Calculated properties

## tetragonal Na2MoOCl5 (space group I4mm, no. 107)
LAK results
remark: another spin order may be lower
net moment per formula unit: 1.00 μB

## rhombohedral Ca3YNi8 (space group R3m, no. 160)
DFT (r2SCAN) results
remark: the magnetic order is undecided
total spin moment: 1.41 μB/formula unit

## Nb7MoC8 (space group Fm-3m)
DFT (r2SCAN) results
net moment: 0.00 μB/formula unit

## tetragonal PrLiIn5 (space group P4/mmm, no. 123)
DFT-PBEsol results
remark: another spin order may be lower
net magnetic moment: 2.34 μB/formula unit

## tetragonal SrNiIrAs2 (space group I-4m2, no. 119)
DFT (r2SCAN) results
M_tot per f.u.: 1.0 μ_B

## Fe6PdPt3Ni4 (space group P1)
DFT-PBEsol results
remark: another spin order may be lower
M_tot per f.u.: 20.35 μ_B

## rhombohedral ReSi3P3 (space group R3m, no. 160)
DFT (r2SCAN) results
total spin moment per formula unit: 0.00 μB

## rhombohedral Np2Zn17 (space group R-3m, no. 166)
DFT (r2SCAN) results
magnetic moment per formula unit: 0.00 μB

## orthorhombic RhVO4 (space group Cmcm, no. 63)
r²SCAN+U results
magnetic moment: 0.00 μB/formula unit

## rhombohedral CsNi2SiAsO7 (space group R-3, no. 148)
r²SCAN+U+rVV10 results
total spin moment: 0.00 μB per formula unit

## tetragonal TaW6Mo2As (space group P4/nmm, no. 129)
DFT (r2SCAN) results
M_tot: 0.00 μB per formula unit

## Ir3PtNi2 (space group P3m1)
MS-PBEl results
remark: another spin order may be lower
net moment per formula unit: 2.18 μB

## cubic RbSrCl3
rev-vdW-DF2 results
net magnetic moment: 0.00 μB/formula unit

## rhombohedral BaSr2Mn6N6 (space group R-3, no. 148)
r²SCAN+rVV10 results
magnetic moment: 0.00 μB per formula unit

## rhombohedral MgAl2Se4 (space group R-3m, no. 166)
r²SCAN+rVV10 results
magnetic moment per formula unit: 0.00 μB

## tetragonal Mg2Sc2Co (space group I4/mmm, no. 139)
DFT (LDA) results
remark: other calculations of this phase find no net moment
net moment per formula unit: 0.65 μB

## rhombohedral AgCuTeBr6 (space group R3, no. 146)
r²SCAN+D4 results
M_tot per f.u.: 0.00 μ_B

## monoclinic CsBaSbSe4 (space group P21/m, no. 11)
DFT-PBE results
total magnetic moment per formula unit: 0.00 μB

## rhombohedral Hf3VS8 (space group R-3m, no. 166)
rev-vdW-DF2 results
remark: doubtful; another spin order may be lower
total spin moment: 1.00 μB per formula unit

## BaPb3 (space group Pm-3m)
DFT (r2SCAN) results
magnetic moment per formula unit: 0.00 μB

## rhombohedral Sc2CuO4 (space group R3m, no. 160)
DFT (LDA) results
total magnetic moment: 0.00 μB/formula unit

## cubic RhAg (space group Pm-3m, no. 221)
r²SCAN+SOC results
remark: another spin order may be lower
total magnetic moment per formula unit: 1.10 μB

## Ca2LaO2(AsO4) (space group Cmc21)
DFT (r2SCAN) results
M_tot per f.u.: 0.00 μ_B

## hexagonal InMoN2 (space group P-6m2, no. 187)
DFT (r2SCAN) results
net magnetic moment: 0.00 μB per formula unit